Simulation summary

r2SCAN meta-GGA predicts that Pd7Li [Fm-3m] has a cell volume per atom of 14.6 Å³ per atom.
r²SCAN+rVV10 with HSE06 band edges gives Te vacancy in rock-salt PbTe [Fm-3m] (remark: further charges may be stable) a zero-phonon transition energy for hole capture by the q = 0 defect of 0.62 eV, a lattice relaxation energy for hole capture by the 0 charge state of 0.24 eV, an average phonon energy ⟨ħω⟩ for hole trapping at a defect of charge 0 of 7 meV, a lower limit on the Huang–Rhys factor for hole capture by a center of charge 0 of 36.6, a classical nonradiative hole-trapping barrier (defect charge 0 before capture) of 0.15 eV and an E_em (radiative h⁺ capture, initial charge 0) of 0.38 eV.
DD-RSH-CAM predicts that hydrogen at the oxygen position (HO) in sinoite (disilicon dinitride oxide) (remark: further charges may be stable) has a zero-phonon transition energy for hole capture by the q = 0 defect of 4.85 eV, a lattice relaxation energy for hole capture by the 0 charge state of 0.93 eV, an average phonon energy ⟨ħω⟩ for hole trapping at a defect of charge 0 of 96 meV, a lower limit on the Huang–Rhys factor for hole capture by a center of charge 0 of 9.6, a classical nonradiative hole-trapping barrier (defect charge 0 before capture) of 4.15 eV and an E_em (radiative h⁺ capture, initial charge 0) of 3.92 eV.
r²SCAN+U gives Mn5Ti(PO4)6 [P1] an elastic tensor component C24 of -1.4 GPa, an elastic tensor component C25 of -9.9 GPa, an elastic tensor component C26 of 1.2 GPa, an elastic tensor component C34 of -1.2 GPa, an elastic tensor component C35 of -8.5 GPa and an elastic tensor component C36 of 1.1 GPa.
r2SCAN meta-GGA gives a configurationally random alloy of AgInxSc1−xO2 (x = 0.5) [R-3m] an average indium–oxygen nearest-neighbour (NN) separation of 2.18 angstrom and an average scandium–oxygen nearest-neighbour (NN) separation of 2.12 angstrom.
r²SCAN+rVV10 with HSE06 band edges gives Te vacancy in Mg3CdTe4 [P-43m] (in the growth that favours it most) an E_form (E_F at midgap) of 2.46 eV.
r2SCAN meta-GGA gives Hf3Rh2Zn3 [P-62m] a Hf 5d PDOS at E_F (states/eV/Hf atom) of 0.75, a Rh 4d PDOS at E_F (states/eV/Rh atom) of 0.25 and a Zn 3d PDOS at E_F (states/eV/Zn atom) of 0.010.
r2SCAN meta-GGA predicts that rocksalt germanium monosulfide has a computed bandgap energy of 0.00 eV. Measurements on GeS (Pnma) find a band gap of 1.8 eV (300 K).
r2SCAN meta-GGA gives Al0.54Hf0.46O1.73 glass (remark: a learned potential made the glass) a static relative permittivity of 13.8.
r²SCAN+U predicts that Sr2NiRhO6 [I4/m] has a magnetic moment of 0.00 Bohr magnetons per atom.
PET-OMat-S (machine-learned potential) predicts that Ti4FeRh [P4/mmm] has a cell volume per atom of 14.8 Å³ per atom.
r2SCAN meta-GGA predicts that LaSc2In3 [P4/mmm] has a plasma energy of 3.01 eV, an RMS Fermi velocity of 3.82 ×10⁵ m/s, a figure of merit ρ_0λ of 23.6 ×10⁻¹⁶ Ω m², a ħω_p,min of 1.84 eV, a max. plasma freq. of 3.45 eV and a resistivity–mean free path product along the best axis of 18.5 ×10⁻¹⁶ Ω m².